At the PBEsol+DMFT level, the (11-20) surface of RuRh2Co (space group R-3m) (4.0 Å film) shows a highest long-lived on-site d-electron moment in the paramagnetic (PM) phase of 1.318 Bohr magnetons, a largest equal-time local magnetic moment of any d shell of 1.824 Bohr magnetons and a ratio of the quasiparticle effective mass to the band mass of 2.285.

According to PBEsol+DMFT, Zn3CuS4 (space group P-43m) (+1% uniaxial strain along [111]) has a highest long-lived on-site d-electron moment in the paramagnetic (PM) phase of 0.055 Bohr magnetons, a largest equal-time local magnetic moment of any d shell of 0.462 Bohr magnetons and a ratio of the quasiparticle effective mass to the band mass of 1.028.

At the PBEsol+DMFT level, MnIr4CuAl2 (space group P4/mmm) shows a highest long-lived on-site d-electron moment in the paramagnetic (PM) phase of 3.569 Bohr magnetons and a largest equal-time local magnetic moment of any d shell of 3.741 Bohr magnetons.

At the PBEsol+DMFT level, B20 CoGe (space group P213) (-0.75% biaxial strain in the (111) plane) shows a highest long-lived on-site d-electron moment in the paramagnetic (PM) phase of 0.124 Bohr magnetons, a largest equal-time local magnetic moment of any d shell of 1.358 Bohr magnetons and a ratio of the quasiparticle effective mass to the band mass of 1.369.

At the PBEsol+DMFT level, Sr8Ir4Fe3Co (space group R3m) (on the lattice of Sr8Ir4CoPt3) shows a highest long-lived on-site d-electron moment in the paramagnetic (PM) phase of 2.424 Bohr magnetons and a largest equal-time local magnetic moment of any d shell of 2.632 Bohr magnetons.

According to PBEsol+DMFT, Se-site Sb (5-fold site) in MnSe (space group Amm2) (1 in 12) has a highest long-lived on-site d-electron moment in the paramagnetic (PM) phase of 4.773 Bohr magnetons and a largest equal-time local magnetic moment of any d shell of 4.797 Bohr magnetons.

According to PBEsol+DMFT, Mn6Co7 (space group R-3m) (at 4 GPa) (remark: doubtful: the result may owe much to the strain of another method's geometry) has a highest long-lived on-site d-electron moment in the paramagnetic (PM) phase of 3.279 Bohr magnetons and a largest equal-time local magnetic moment of any d shell of 3.507 Bohr magnetons.

At the PBEsol+DMFT level, Ni2Cu3Ag3Al2 (space group Pm) shows a highest long-lived on-site d-electron moment in the paramagnetic (PM) phase of 0.409 Bohr magnetons, a largest equal-time local magnetic moment of any d shell of 1.027 Bohr magnetons and a ratio of the quasiparticle effective mass to the band mass of 1.964.

At the PBEsol+DMFT level, HfZrCr6N8 (space group Fmmm) (remark: not the ground state) shows a highest long-lived on-site d-electron moment in the paramagnetic (PM) phase of 2.914 Bohr magnetons and a largest equal-time local magnetic moment of any d shell of 3.158 Bohr magnetons.

According to PBEsol+DMFT, P substituting for N (site 3 of 3) in Nb2W5C2N5 (space group P-6m2) (20% P) has a highest long-lived on-site d-electron moment in the paramagnetic (PM) phase of 0.000 Bohr magnetons and a largest equal-time local magnetic moment of any d shell of 1.582 Bohr magnetons.

At the PBEsol+DMFT level, FePt3Ni12 (space group P4/mmm) shows a highest long-lived on-site d-electron moment in the paramagnetic (PM) phase of 2.546 Bohr magnetons and a largest equal-time local magnetic moment of any d shell of 2.760 Bohr magnetons.

According to PBEsol+DMFT, LaRuGeSi (space group P21/m) has a highest long-lived on-site d-electron moment in the paramagnetic (PM) phase of 0.035 Bohr magnetons, a largest equal-time local magnetic moment of any d shell of 1.444 Bohr magnetons and a ratio of the quasiparticle effective mass to the band mass of 1.049.

According to PBEsol+DMFT, CoPdNi4 (space group C2/m) has a highest long-lived on-site d-electron moment in the paramagnetic (PM) phase of 1.503 Bohr magnetons, a largest equal-time local magnetic moment of any d shell of 1.840 Bohr magnetons and a ratio of the quasiparticle effective mass to the band mass of 2.983.

At the PBEsol+DMFT level, Ta2AgCo3Ni2 (space group Cmmm) shows a highest long-lived on-site d-electron moment in the paramagnetic (PM) phase of 0.063 Bohr magnetons, a largest equal-time local magnetic moment of any d shell of 1.426 Bohr magnetons and a ratio of the quasiparticle effective mass to the band mass of 1.148.

According to PBEsol+DMFT, CoAu2In2 (space group P3m1) has a highest long-lived on-site d-electron moment in the paramagnetic (PM) phase of 0.684 Bohr magnetons, a largest equal-time local magnetic moment of any d shell of 1.508 Bohr magnetons and a ratio of the quasiparticle effective mass to the band mass of 1.794.

According to PBEsol+DMFT, RhCo4NiGa2 (space group R-3m) has a highest long-lived on-site d-electron moment in the paramagnetic (PM) phase of 0.971 Bohr magnetons, a largest equal-time local magnetic moment of any d shell of 1.621 Bohr magnetons and a ratio of the quasiparticle effective mass to the band mass of 2.609.

At the PBEsol+DMFT level, MnFeNi4Ga2 (space group P4/mmm) shows a highest long-lived on-site d-electron moment in the paramagnetic (PM) phase of 3.507 Bohr magnetons and a largest equal-time local magnetic moment of any d shell of 3.665 Bohr magnetons.

At the PBEsol+DMFT level, Ti2W4MnCo (space group P-4m2) (1 + 1 superlattice) shows a highest long-lived on-site d-electron moment in the paramagnetic (PM) phase of 0.411 Bohr magnetons, a largest equal-time local magnetic moment of any d shell of 1.914 Bohr magnetons and a ratio of the quasiparticle effective mass to the band mass of 1.273.

According to PBEsol+DMFT, CoPt6In (space group P4/mmm) (+1% biaxial strain in the (001) plane, other dimensions held) (remark: not the ground state) has a highest long-lived on-site d-electron moment in the paramagnetic (PM) phase of 1.698 Bohr magnetons and a largest equal-time local magnetic moment of any d shell of 1.932 Bohr magnetons.

According to PBEsol+DMFT, NiAl2(100) (space group Immm) (4.7 Å film) has a highest long-lived on-site d-electron moment in the paramagnetic (PM) phase of 0.038 Bohr magnetons, a largest equal-time local magnetic moment of any d shell of 0.950 Bohr magnetons and a ratio of the quasiparticle effective mass to the band mass of 1.113.

According to PBEsol+DMFT, Mn2GeSe4 (space group I-42m) (remark: not the ground state) has a highest long-lived on-site d-electron moment in the paramagnetic (PM) phase of 4.797 Bohr magnetons and a largest equal-time local magnetic moment of any d shell of 4.818 Bohr magnetons.

At the PBEsol+DMFT level, Ni2Co5Cu (space group Cmmm) (on the lattice of Pt2Co5Cu) shows a highest long-lived on-site d-electron moment in the paramagnetic (PM) phase of 1.278 Bohr magnetons, a largest equal-time local magnetic moment of any d shell of 1.763 Bohr magnetons and a ratio of the quasiparticle effective mass to the band mass of 3.399.

According to PBEsol+DMFT, TiSe2 (space group Fd-3m) has a highest long-lived on-site d-electron moment in the paramagnetic (PM) phase of 0.065 Bohr magnetons and a largest equal-time local magnetic moment of any d shell of 1.457 Bohr magnetons.

According to PBEsol+DMFT, CoAg6Al (space group P4/mmm) (+2.25% biaxial strain in the (001) plane) has a highest long-lived on-site d-electron moment in the paramagnetic (PM) phase of 1.773 Bohr magnetons and a largest equal-time local magnetic moment of any d shell of 1.907 Bohr magnetons.